Calculated properties

Crystal	Symmetry	Method	Remark	Result
yttrium magnesium oxide (Y2Mg2O5)	No. 164	DFT-r2SCAN	-	theoretical band-gap energy 3.97 eV
BaAl2GeS6	P1	DFT-r2SCAN	signs depend on the cell's orientation	SHG coefficient d32 -3.87 pm/V; SHG coefficient d33 -3.80 pm/V; SHG coefficient d13 3.07 pm/V; SHG coefficient d14 3.04 pm/V